Simulation summary

- Al₃GaO₆ (R3̄, #148): r2SCAN meta-GGA rate of change of band-gap energy with temperature at 300 K -0.81 meV/K, ΔEg(ZPR) -802 meV, band-gap renormalisation ΔEg at T = 300 K -908 meV, change in band gap from 0 to 300 K -106 meV, Tr(ε∞)/3 3.30
- orthorhombic perovskite yttrium scandate, V_{Sc} defect: r2SCAN with HSE06 band edges (remark: further charges may be stable) PL FWHM (300 K, electron capture, initial charge +1) 1.07 eV